Calculated properties

Formula	Symmetry	Method	Result	experiment
Cu2MgGaS4	I-42m, no. 121	DFT (r2SCAN)	unscreened intraband plasma energy 2.29 eV; smallest principal Drude plasma energy ħω_p 1.77 eV; lowest plasmon energy ħω_pl 1.36 eV; transparency window width above the plasmon energy 0.38 eV; solar absorptance α_s (opaque) 74 %; visible light transmittance of a 10 nm film 93 %	-
Ta2Ru6C	Fm-3m, no. 225	DFT (r2SCAN)	unscreened intraband plasma energy 5.21 eV; lowest plasmon energy ħω_pl 11.93 eV; solar absorptance α_s (opaque) 42 %; visible light transmittance of a 10 nm film 12 %; mean imaginary dielectric constant ε₂ due to interband transitions at wavelengths of 800 to 2500 nm 30	-
V5Ru2Ir	I4/mmm, no. 139	DFT (r2SCAN)	unscreened intraband plasma energy 4.65 eV; smallest principal Drude plasma energy ħω_p 4.21 eV; lowest plasmon energy ħω_pl 10.82 eV; solar absorptance α_s (opaque) 36 %; visible light transmittance of a 10 nm film 11 %; spectral extent of optical hyperbolicity 0.00 eV	-
Zr3Ru4Zn	R-3m, no. 166	DFT (r2SCAN)	unscreened intraband plasma energy 4.18 eV; smallest principal Drude plasma energy ħω_p 4.11 eV; lowest plasmon energy ħω_pl 13.43 eV; solar absorptance α_s (opaque) 45 %; visible light transmittance of a 10 nm film 20 %; spectral extent of optical hyperbolicity 0.00 eV	-
Ba2Ag5In5	Amm2, no. 38	DFT (r2SCAN)	unscreened intraband plasma energy 3.09 eV; smallest principal Drude plasma energy ħω_p 2.86 eV; lowest plasmon energy ħω_pl 9.47 eV; negative of the ratio of the real to the imaginary part of the permittivity at 633 nm 0.37; solar absorptance α_s (opaque) 38 %; visible light transmittance of a 10 nm film 24 %	-
Na2Pd3In	R-3m, no. 166	DFT (r2SCAN)	unscreened intraband plasma energy 4.81 eV; smallest principal Drude plasma energy ħω_p 4.17 eV; lowest plasmon energy ħω_pl 7.32 eV; negative of the ratio of the real to the imaginary part of the permittivity at 633 nm 0.47; solar absorptance α_s (opaque) 38 %; visible light transmittance of a 10 nm film 32 %	-
Ca2ScPt7Si3	I-4m2, no. 119	DFT (r2SCAN)	unscreened intraband plasma energy 3.02 eV; smallest principal Drude plasma energy ħω_p 1.62 eV; lowest plasmon energy ħω_pl 13.96 eV; negative of the ratio of the real to the imaginary part of the permittivity at 633 nm 0.02; solar absorptance α_s (opaque) 42 %; visible light transmittance of a 10 nm film 21 %	-
GdTcRhSi2	I-4m2	DFT (r2SCAN)	unscreened intraband plasma energy 3.99 eV; smallest principal Drude plasma energy ħω_p 3.72 eV; lowest plasmon energy ħω_pl 17.47 eV; solar absorptance α_s (opaque) 49 %; visible light transmittance of a 10 nm film 27 %; spectral extent of optical hyperbolicity 0.00 eV	-
ordered CaIrIn1.5Ga0.5	Cm, no. 8	DFT (r2SCAN)	unscreened intraband plasma energy 4.45 eV; smallest principal Drude plasma energy ħω_p 2.89 eV; lowest plasmon energy ħω_pl 12.76 eV; negative of the ratio of the real to the imaginary part of the permittivity at 633 nm 0.18; solar absorptance α_s (opaque) 42 %; visible light transmittance of a 10 nm film 33 %	-
SrIrPd2Ga4	R-3m, no. 166	DFT (r2SCAN)	unscreened intraband plasma energy 4.63 eV; smallest principal Drude plasma energy ħω_p 2.72 eV; lowest plasmon energy ħω_pl 13.77 eV; negative of the ratio of the real to the imaginary part of the permittivity at 633 nm 0.08; solar absorptance α_s (opaque) 46 %; visible light transmittance of a 10 nm film 33 %	-
Y5TaN6	C2/m	DFT (r2SCAN)	unscreened intraband plasma energy 4.71 eV; smallest principal Drude plasma energy ħω_p 4.61 eV; lowest plasmon energy ħω_pl 1.97 eV; transparency window width above the plasmon energy 0.68 eV; negative of the ratio of the real to the imaginary part of the permittivity at 633 nm 0.07; solar absorptance α_s (opaque) 48 %	-
Co3GaGe2	P6/mmm	DFT (r2SCAN)	unscreened intraband plasma energy 3.21 eV; lowest plasmon energy ħω_pl 18.37 eV; solar absorptance α_s (opaque) 46 %; visible light transmittance of a 10 nm film 32 %; mean imaginary dielectric constant ε₂ due to interband transitions at wavelengths of 800 to 2500 nm 37	-
Y5Sn3Ge	P63/mcm, no. 193	DFT (r2SCAN)	unscreened intraband plasma energy 1.65 eV; smallest principal Drude plasma energy ħω_p 1.49 eV; lowest plasmon energy ħω_pl 13.90 eV; solar absorptance α_s (opaque) 50 %; visible light transmittance of a 10 nm film 26 %; spectral extent of optical hyperbolicity 0.00 eV	-
L12 TiPd3	-	DFT (r2SCAN)	unscreened intraband plasma energy 2.67 eV; lowest plasmon energy ħω_pl 9.15 eV; solar absorptance α_s (opaque) 37 %; visible light transmittance of a 10 nm film 10 %; mean imaginary dielectric constant ε₂ due to interband transitions at wavelengths of 800 to 2500 nm 29	-
Ba2Pt3Zn5	Ibam, no. 72	DFT (r2SCAN)	unscreened intraband plasma energy 3.33 eV; smallest principal Drude plasma energy ħω_p 2.94 eV; lowest plasmon energy ħω_pl 10.60 eV; negative of the ratio of the real to the imaginary part of the permittivity at 633 nm 0.43; solar absorptance α_s (opaque) 38 %; visible light transmittance of a 10 nm film 31 %	-
Mg2Ru2Ge	P4/mbm, no. 127	DFT (r2SCAN)	unscreened intraband plasma energy 3.48 eV; smallest principal Drude plasma energy ħω_p 2.99 eV; lowest plasmon energy ħω_pl 17.31 eV; solar absorptance α_s (opaque) 49 %; visible light transmittance of a 10 nm film 28 %; spectral extent of optical hyperbolicity 0.25 eV	-
UBe13	Fm-3c, no. 226	DFT (r2SCAN)	unscreened intraband plasma energy 2.31 eV; lowest plasmon energy ħω_pl 17.58 eV; solar absorptance α_s (opaque) 43 %; visible light transmittance of a 10 nm film 27 %; mean imaginary dielectric constant ε₂ due to interband transitions at wavelengths of 800 to 2500 nm 42	plasma energy 5.9 eV (free-carrier plasma energy, reflectivity)
Sr2IrGa	R3m, no. 160	r²SCAN+rVV10	unscreened intraband plasma energy 3.35 eV; smallest principal Drude plasma energy ħω_p 2.78 eV; lowest plasmon energy ħω_pl 6.04 eV; solar absorptance α_s (opaque) 45 %; visible light transmittance of a 10 nm film 35 %; spectral extent of optical hyperbolicity 0.00 eV	-
MgAg4Al2	R-3m, no. 166	DFT (r2SCAN)	unscreened intraband plasma energy 6.78 eV; smallest principal Drude plasma energy ħω_p 6.09 eV; lowest plasmon energy ħω_pl 8.30 eV; negative of the ratio of the real to the imaginary part of the permittivity at 633 nm 0.76; solar absorptance α_s (opaque) 25 %; visible light transmittance of a 10 nm film 24 %	-
CaLa2SbN	P4/mmm, no. 123	r²SCAN+rVV10	unscreened intraband plasma energy 4.40 eV; smallest principal Drude plasma energy ħω_p 4.31 eV; lowest plasmon energy ħω_pl 1.95 eV; transparency window width above the plasmon energy 0.00 eV; solar absorptance α_s (opaque) 52 %; visible light transmittance of a 10 nm film 77 %	-
La3Pd2ZnIn3	P-62m, no. 189	DFT (r2SCAN)	unscreened intraband plasma energy 2.76 eV; smallest principal Drude plasma energy ħω_p 2.18 eV; lowest plasmon energy ħω_pl 11.95 eV; negative of the ratio of the real to the imaginary part of the permittivity at 633 nm 0.20; solar absorptance α_s (opaque) 42 %; visible light transmittance of a 10 nm film 24 %	-
Y5AlSe4	I4/m, no. 87	DFT (r2SCAN)	unscreened intraband plasma energy 3.66 eV; smallest principal Drude plasma energy ħω_p 3.42 eV; lowest plasmon energy ħω_pl 15.32 eV; solar absorptance α_s (opaque) 56 %; visible light transmittance of a 10 nm film 48 %; spectral extent of optical hyperbolicity 0.00 eV	-
Ta2RhPt	P4/mmm, no. 123	DFT (r2SCAN)	unscreened intraband plasma energy 6.91 eV; smallest principal Drude plasma energy ħω_p 6.85 eV; lowest plasmon energy ħω_pl 14.15 eV; solar absorptance α_s (opaque) 37 %; visible light transmittance of a 10 nm film 14 %; spectral extent of optical hyperbolicity 0.00 eV	-
Cu8Au4Ge	Pmm2, no. 25	DFT (r2SCAN)	unscreened intraband plasma energy 5.71 eV; smallest principal Drude plasma energy ħω_p 5.33 eV; negative of the ratio of the real to the imaginary part of the permittivity at 633 nm 1.3; solar absorptance α_s (opaque) 22 %; visible light transmittance of a 10 nm film 32 %; spectral extent of optical hyperbolicity 0.00 eV	-